Calculated properties

1. B2AsP (space group P-4m2), (100) surface, ending in BAs over BP, from the bulk band edges: DFT-r2SCAN E_vac − E_VBM 5.35 eV